First-principles data

crystal  space group  theory  result
Li4CuZnGa2  P-4m2  r2SCAN meta-GGA  volume of the conventional unit cell (Z = 1) 109.7 Å³
BaSr2O3  Fddd  r2SCAN meta-GGA  unit-cell volume (96 atoms) 1778 Å³
Co2Al2Si  P-3m1  r2SCAN-L  unit cell volume (5 atoms) 63.56 Å³
YTi2AlN4  P-42m  DFT (PBEsol)  unit cell volume 102.5 Å³; number of atoms in the cell 8
Zn2PdTi  F-43m  PET-MAD-S 1.6 (machine-learned potential)  conventional cell volume (16 atoms) 231.5 Å³; volume per atom 14.47 Å³
WRu2O6  P321  r2SCAN+U  unit cell volume 293.8 Å³; number of atoms in the cell 27; volume per atom 10.88 Å³
ZnAlPS  R3m  PET-OMat-S (machine-learned potential)  conventional cell volume (hexagonal axes, 12 atoms) 246.3 Å³
LuScCr4Si4  P4/mmm  DFT (PBEsol)  volume of the conventional unit cell (Z = 1) 148.5 Å³
Fe6Co2NiPd3  C2/m  DFT (PBEsol)  volume of the unit cell 289.7 Å³; number of atoms in the cell 24
InAlSc2N4  Cmmm  DFT (PBEsol)  cell volume V (16 atoms) 173.7 Å³; volume per atom 10.86 Å³
Au5Se  P-62m  r2SCAN meta-GGA  volume of the conventional unit cell 108.9 Å³; number of atoms in the cell 6
TiSmN2  Pmmn  r2SCAN meta-GGA  volume of the unit cell 104.2 Å³; number of formula units Z 2
GeBi2S2Te2  R3m  DFT-LDA  unit cell volume (hexagonal axes) 550.2 Å³; number of formula units Z 3
beta-V2Zn2O7  -  PET-OMat-S (machine-learned potential)  unit cell volume 287.7 Å³; number of atoms in the cell 22; volume per atom 13.08 Å³
CaRbI3  Pnma  DFT (PBEsol)  unit cell volume (Z = 4) 806.0 Å³; volume per atom 40.30 Å³
Mg2CoAl  P63/mmc  OFR2  volume of the unit cell 129.9 Å³; number of atoms in the cell 8
InBiSr2S5  Cmc21  DFT (PBEsol)  unit-cell volume (Z = 4) 876.8 Å³
Ru2TiGe  Fm-3m  PET-MAD (a learned potential that was trained on r2SCAN), at its own relaxed structure and not DFT's  cell volume V (16 atoms) 221.3 Å³; volume per atom 13.83 Å³
Ru3Ti2P2  R3m  DFT (PBEsol)  cell volume V (hexagonal axes) 292.1 Å³; number of formula units Z 3; volume per atom 13.91 Å³
InRh  P4/mmm  r2SCAN meta-GGA  unit cell volume (2 atoms) 32.90 Å³
RaPbF6  P21/c  r2SCAN meta-GGA  unit-cell volume 492.2 Å³; number of formula units Z 4; volume per atom 15.38 Å³
C54 TiSi2  Fddd  DFT (PBE)  unit cell volume (Z = 8) 341.6 Å³
NbTaLi2S6  R3  SevenNet-l3i5 (machine-learned potential)  cell volume V (hexagonal axes) 583.5 Å³; number of formula units Z 3
ZnCdSeS  Pmm2  MACE-MPA-0 (machine-learned potential)  volume of the unit cell 99.37 Å³; number of formula units Z 1; volume per atom 24.84 Å³